La$_2$UO$_6$ [Immm, no. 71] by DFT-r2SCAN → conventional cell volume 254.5 Å³, number of formula units Z 2
Sc$_3$CrN [Pm-3m, no. 221] by DFT-HSE06 (remark: not the ground state) → conventional cell volume (5 atoms) 89.32 Å³
rocksalt RbH by DFT-r2SCAN → conventional cell volume 218.4 Å³, number of atoms in the cell 8
K$_5$LiS$_3$ [P-62m, no. 189] by DFT-r2SCAN → conventional cell volume (9 atoms) 283.0 Å³
alpha-BiB$_3$O$_6$ by r²SCAN+D4 → conventional cell volume 220.2 Å³, number of atoms in the cell 20
Al4N3P [P-43m] by MS0 → conventional cell volume (8 atoms) 100.9 Å³
CaRu2P2 [I4/mmm] by DFT-PBE → conventional cell volume 163.0 Å³, number of atoms in the cell 10
KMgBN$_2$ [I-4m2, no. 119] by DFT-PBEsol → conventional cell volume (10 atoms) 181.9 Å³
ZnCN$_2$ [C2/m, no. 12] by DFT-PBEsol → conventional cell volume 83.86 Å³, number of atoms in the cell 8
hcp Cu [P6$_3$/mmc, no. 194] by SevenNet-0 (machine-learned potential) → conventional cell volume 23.60 Å³, number of atoms in the cell 2
La6In2Al [P-62m] by DFT-r2SCAN → conventional cell volume 304.8 Å³, number of formula units Z 1, volume per atom 33.87 Å³
stannite Cu$_2$HgSnSe$_4$ by DFT-PBEsol → conventional cell volume (16 atoms) 388.2 Å³, volume per atom 24.26 Å³
Ba2CuNi3P8 [P-4m2] by DFT-PBEsol → conventional cell volume (Z = 1) 244.4 Å³
InAl$_3$P$_2$As$_2$ [Pmm2, no. 25] by DFT-r2SCAN → conventional cell volume 183.0 Å³, number of atoms in the cell 8, volume per atom 22.87 Å³
HfZrSe$_2$Te$_2$ [P2/m, no. 10] by r²SCAN+D3(BJ) → conventional cell volume 169.5 Å³, number of formula units Z 1
BaLaGa4 [P6/mmm] by DFT-r2SCAN → conventional cell volume 157.7 Å³, number of atoms in the cell 6, volume per atom 26.28 Å³